Calculated properties

[r²SCAN] orthorhombic Zn3Pd2Ba [Cmcm, No. 63]: interband imaginary permittivity ε″ at 0.5 eV = 85, interband imaginary permittivity ε″ at 0.75 eV = 56, interband imaginary permittivity ε″ at 1 eV = 35, interband imaginary permittivity ε″ at 1.25 eV = 26, interband imaginary permittivity ε″ at 1.5 eV = 22, interband imaginary permittivity ε″ at 2 eV = 16
[r²SCAN] orthorhombic Ta2ScC3 [Immm, No. 71]: interband imaginary permittivity ε″ at 0.5 eV = 23, interband imaginary permittivity ε″ at 0.75 eV = 12, interband imaginary permittivity ε″ at 1 eV = 17, interband imaginary permittivity ε″ at 1.25 eV = 10, interband imaginary permittivity ε″ at 1.5 eV = 7.2, interband imaginary permittivity ε″ at 2 eV = 6.9
[r²SCAN] CaNiCu2 [R3m]: interband imaginary permittivity ε″ at 0.5 eV = 27, interband imaginary permittivity ε″ at 0.75 eV = 11, interband imaginary permittivity ε″ at 1 eV = 12, interband imaginary permittivity ε″ at 1.25 eV = 13, interband imaginary permittivity ε″ at 1.5 eV = 14, interband imaginary permittivity ε″ at 2 eV = 12
[r²SCAN] Sc4P3S [Cmmm]: interband imaginary permittivity ε″ at 0.5 eV = 2.3, interband imaginary permittivity ε″ at 0.75 eV = 0.70, interband imaginary permittivity ε″ at 1 eV = 1.7, interband imaginary permittivity ε″ at 1.25 eV = 3.9, interband imaginary permittivity ε″ at 1.5 eV = 6.8, interband imaginary permittivity ε″ at 2 eV = 7.8